{"formula": "U2PaLiS4", "sg": "P2/m, no. 10", "xc": "DFT (r2SCAN)", "mean atomic volume [Å^3/atom]": 21.1}
{"formula": "Ru3Sr2O8", "sg": "C2/m, no. 12", "xc": "DFT (r2SCAN)", "mean atomic volume [Å^3/atom]": 13.8}
{"formula": "WCrCoCaSe6", "sg": "P1, no. 1", "xc": "DFT (r2SCAN)", "remark": "the magnetic order is undecided", "maximum local moment m_max [μ_B]": 2.83, "saturation magnetisation μ_0M_s [T]": 0.05, "min(E_non-FM) − EFM [meV per magnetic atom]": -16}
{"formula": "NiPtTe3", "sg": "R-3m", "xc": "r2SCAN+rVV10", "CIE L*": 80, "a* value": -1, "b* (CIELAB color)": 3, "C* (CIELAB color)": 3}
{"formula": "glassy Zr0.57Mg0.29La0.14O0.66N0.66", "xc": "r2SCAN+rVV10", "remark": "a learned potential made the glass", "harmonic specific heat at 500 K [J/(g K)]": 0.528, "harmonic specific heat at 600 K [J/(g K)]": 0.545}
{"formula": "glassy Se53Ge23S13Sb11", "xc": "r2SCAN with HSE06's shift", "remark": "a learned potential made the glass", "refractive index n at λ = 1550 nm": 2.511}
{"formula": "TmTlSe2", "sg": "R-3m, no. 166", "xc": "hybrid DFT (HSE06)", "intrinsic Seebeck coefficient at 900 K [uV/K]": 363}
{"formula": "Hf3GeC", "sg": "Cmcm, no. 63", "xc": "DFT (PBEsol)", "elastic Debye temperature θD [K]": 368.5}
{"formula": "Ir2WTi3", "sg": "Cmmm, no. 65", "xc": "DFT (r2SCAN)", "plasma energy [eV]": 3.12, "r.m.s. Fermi speed [×10⁵ m/s]": 3.86, "electrical resistivity times electron MFP [×10⁻¹⁶ Ω m²]": 22.0, "ωp,min [eV]": 2.88, "maximum plasma energy ħω_p [eV]": 3.51, "product of resistivity and electron mean free path along the most favourable axis [×10⁻¹⁶ Ω m²]": 15.4}
{"formula": "LaKCsFrI6", "sg": "F-43m, no. 216", "xc": "SG4", "frequency of the highest optical mode at Γ in the computed cell [cm^-1]": 144.6}
{"formula": "Mg4Hg2SeTe5", "sg": "P3m1, no. 156", "case": "uniaxial strain ∥ [11-20]: -0.8%", "xc": "r2SCANh", "computed bandgap energy [eV]": 0.74}
{"formula": "Tl9InTe6", "sg": "I4/m", "xc": "r2SCAN+rVV10", "Bader volume averaged over Tl sites [Å^3]": 28.7, "Bader volume averaged over In sites [Å^3]": 21.2, "Bader volume averaged over Te sites [Å^3]": 37.9}